First-principles data

When Ni<sub>3</sub>PtIr<sub>3</sub>Fe in P-4m2 is calculated with DFT (PBEsol), the cell volume V is 100.2 Å³ and the number of formula units Z is 1.

We ran DFT (r2SCAN) on CoMn<sub>2</sub>As<sub>2</sub> in P2<sub>1</sub>/m and found that its cell volume V is 155.5 Å³ and its number of formula units Z is 2.

We ran DFT (r2SCAN) on La2B3C2 in P2/m and found that its cell volume V (Z = 1) is 104.4 Å³.

When C<sub>28</sub>F<sub>14</sub>S<sub>2</sub> in P-1 is calculated with HSE06+D3, the cell volume V is 1107 Å³ and the number of formula units Z is 2.

When zirconium monosulfide in P4/nmm is calculated with DFT (PBE), the cell volume V (Z = 2) is 72.02 Å³.

We ran r2SCAN+rVV10 on AgCoLa<sub>2</sub> in P2<sub>1</sub>/m and found that its cell volume V is 198.7 Å³ and its number of formula units Z is 2.

When Sn<sub>2</sub>Cu<sub>2</sub>O<sub>5</sub> in P1 is calculated with r2SCAN+rVV10, the cell volume V (72 atoms) is 836.6 Å³ and the volume per atom is 11.62 Å³.

When KYGe2O6 in C2/c is calculated with DFT (r2SCAN), the cell volume V (Z = 4) is 575.2 Å³.

We ran N12 on TiZrHf<sub>2</sub>O<sub>8</sub> in Cmmm and found that its cell volume V (24 atoms) is 282.0 Å³.

We ran DFT (r2SCAN) on Ti<sub>2</sub>Zr<sub>2</sub>YCa<sub>2</sub>LiO<sub>12</sub> in P4<sub>2</sub> and found that its cell volume V (Z = 2) is 471.6 Å³ and its volume per atom is 11.79 Å³.

We ran r2SCAN+D3(BJ) on SbF5 in I4/m and found that its cell volume V is 158.3 Å³ and its number of formula units Z is 2.

We ran DFT (PBEsol) on WZrGe<sub>2</sub>Si<sub>2</sub> in C2 and found that its cell volume V (Z = 2) is 186.0 Å³.

When HoMn6Sn4Ge2 in P6/mmm is calculated with DFT (PBE), the cell volume V (Z = 1) is 215.0 Å³.

When Ba<sub>3</sub>As<sub>2</sub>Sb in P-62m is calculated with vdW-DF3-opt1, the cell volume V (12 atoms) is 445.8 Å³.

When Ba(IO3)F in P21/c is calculated with r2SCAN+rVV10, the cell volume V is 394.3 Å³ and the number of formula units Z is 4.

When Ba4RuAu in C2/m is calculated with MACE-MPA-0 (machine-learned potential), the cell volume V is 550.6 Å³ and the number of atoms in the cell is 12.

When Zn<sub>2</sub>NiPt in Pmmm is calculated with MACE-MPA-0 (machine-learned potential), the cell volume V (4 atoms) is 53.88 Å³.

When Hg<sub>4</sub>SSe<sub>2</sub>Te in P3m1 is calculated with Stillinger-Weber (force field), the cell volume V is 228.6 Å³, the number of formula units Z is 1 and the volume per atom is 28.57 Å³.

We ran hybrid DFT (HSE06) on Cs2PtH4 in I4/mmm and found that its cell volume V (14 atoms) is 345.4 Å³.

When wurtzite zinc(II) selenide is calculated with DFT-LDA, the cell volume V (4 atoms) is 85.80 Å³.

We ran DFT (PBEsol) on Au6GaSi2 in P-62m and found that its cell volume V (9 atoms) is 148.5 Å³ and its volume per atom is 16.50 Å³.

When AlTi<sub>4</sub>C<sub>2</sub>Sb in P-6m2 is calculated with PET-MAD-S 1.6 (machine-learned potential), the cell volume V (8 atoms) is 114.9 Å³.

We ran DFT (PBEsol) on ZnInScN in Cmcm and found that its cell volume V is 262.5 Å³ and its number of formula units Z is 4.

We ran DFT-LDA on cobalt digermanide in I4/mcm and found that its cell volume V is 158.7 Å³, its number of atoms in the cell is 12 and its volume per atom is 13.23 Å³.